DFT results

compound & space group & method & remark & net moment per formula unit [μB] \\
\hline
NaCu2NiF7 & C2/c & r2SCAN meta-GGA & - & 0.00 \\
TbCoB & P4/nmm & r2SCAN meta-GGA & 4f moments left out & 0.00 \\
SrBiO2I & Cmcm & r2SCAN meta-GGA & - & 0.00 \\
Ca2MnSbO6 & C2/m & HSE06 hybrid DFT & not the ground state & 4.0 \\
TaW3 & C2/m & GGA-PBEsol & - & 0.00 \\
columbite-type NiV2O6 & Pbcn & r2SCAN+U & the magnetic order is undecided & 2.00 \\
Cs2Sr2BiAsO6 & P21 & r2SCAN meta-GGA & - & 0.00 \\
ZnSnSbP & Cc & r2SCAN meta-GGA & - & 0.00 \\